| formula | space group | method | remark | result |
|---|---|---|---|---|
| MgCe | Pm-3m, #221 | MS2 | - | conventional cell volume (2 atoms) 53.54 Å³; volume per atom 26.77 Å³ |
| YGdO₂S | P3m1, #156 | r2SCAN meta-GGA | - | conventional cell volume (5 atoms) 84.00 Å³ |
| cobalt phosphoselenide | Pmn2₁, #31 | MACE-MPA-0 (machine-learned potential) | - | conventional cell volume 90.25 Å³; number of atoms in the cell 6; volume per atom 15.04 Å³ |
| AgCu₄Y | F-43m, #216 | DFT (PBEsol) | - | conventional cell volume 348.0 Å³; number of formula units Z 4 |
| K5RbBr6 | Cm | DFT-LDA | - | conventional cell volume (Z = 2) 801.3 Å³ |
| zirconium titanate | C2/m, #12 | DFT (PBEsol) | - | conventional cell volume 307.8 Å³; number of atoms in the cell 24 |
| In₄Ti₃ZrSc₄ | C2/m, #12 | HISS | doubtful: the cell isn't fully relaxed | conventional cell volume 518.4 Å³; number of formula units Z 2; volume per atom 21.60 Å³ |
| Hf₂NCl₂ | R-3m, #166 | r2SCAN+rVV10 | - | conventional cell volume (hexagonal axes, Z = 3) 252.3 Å³ |
| Al₂₀Ti₂La | Fd-3m, #227 | AM05 | - | conventional cell volume 3126 Å³; number of formula units Z 8 |
| Ga₃InSe₂S₂ | P3m1, #156 | PET-OMAD-S+D3(BJ) (machine-learned potential) | - | conventional cell volume (8 atoms) 180.7 Å³; volume per atom 22.59 Å³ |
| Ga₂FeSi | P6₃/mmc, #194 | PET-OMat-S (machine-learned potential) | - | conventional cell volume 111.0 Å³; number of formula units Z 2; volume per atom 13.88 Å³ |
| Pt₆Hf₂B | Fm-3m, #225 | r2SCAN meta-GGA | - | conventional cell volume 558.6 Å³; number of formula units Z 4 |
| PuF3 | P63/mmc | r2SCAN meta-GGA | - | conventional cell volume 104.5 Å³; number of atoms in the cell 8 |
| InAlSr₆O₂ | Fm-3m, #225 | vdW-DF-cx | - | conventional cell volume 1087 Å³; number of formula units Z 4 |
| Al₂Ca₃N₄ | C2/c, #15 | r2SCAN meta-GGA | - | conventional cell volume 477.0 Å³; number of formula units Z 4 |
| InRhTb | P-62m, #189 | r2SCAN meta-GGA | - | conventional cell volume 190.3 Å³; number of atoms in the cell 9; volume per atom 21.14 Å³ |
| ZnMg₂O₃ | P-3m1, #164 | DFT (PBE) | - | conventional cell volume (6 atoms) 58.73 Å³ |
| NbCs₃O₄ | Imm2, #44 | r2SCAN meta-GGA | - | conventional cell volume 418.5 Å³; number of formula units Z 2 |
| W₂TaAg | Cmm2, #35 | PET-OMat-S (machine-learned potential) | - | conventional cell volume (Z = 2) 135.7 Å³; volume per atom 16.97 Å³ |
| Pu₄PaO₁₀ | I4/m, #87 | r2SCAN meta-GGA | - | conventional cell volume 397.5 Å³; number of atoms in the cell 30 |
| YPSe₃ | Pna2₁, #33 | r2SCAN+rVV10 | - | conventional cell volume (Z = 4) 499.6 Å³; volume per atom 24.98 Å³ |
| SrNaKTeI₂ | Ibam, #72 | r2SCAN+rVV10 | - | conventional cell volume 1817 Å³; number of atoms in the cell 48 |
| La3Al2Ga2 | Immm | HSE06 hybrid DFT | - | conventional cell volume 383.0 Å³; number of atoms in the cell 14 |
| W₄SeTe₇ | Pm, #6 | rev-vdW-DF2 | - | conventional cell volume 298.7 Å³; number of formula units Z 1; volume per atom 24.89 Å³ |
| In₃LuC₆N₁₂ | R3, #146 | DFT (PBEsol) | - | conventional cell volume (hexagonal axes) 948.6 Å³; number of atoms in the cell 66 |
| SiGe | P-6m2, #187 | r2SCAN meta-GGA | - | conventional cell volume (4 atoms) 85.27 Å³ |
| RuCa₂O₅ | P2₁/c, #14 | r2SCAN+rVV10 | - | conventional cell volume (Z = 4) 452.5 Å³ |
| Zn₂MgAs₂ | P-3m1, #164 | r2SCAN meta-GGA | - | conventional cell volume (5 atoms) 95.05 Å³; volume per atom 19.01 Å³ |
| InKS₂ | R-3m, #166 | DFT (PBEsol) | - | conventional cell volume (hexagonal axes, 12 atoms) 282.3 Å³; volume per atom 23.53 Å³ |
| Mg₂MnP₂O₈ | P2₁/c, #14 | r2SCAN+U | - | conventional cell volume (Z = 2) 329.7 Å³; volume per atom 12.68 Å³ |
| V2RhC | P63/mmc | r2SCAN meta-GGA | - | conventional cell volume (8 atoms) 90.87 Å³; volume per atom 11.36 Å³ |
| Pt₂La₂Ca | P4/mbm, #127 | DFT (PBE) | - | conventional cell volume 268.3 Å³; number of formula units Z 2 |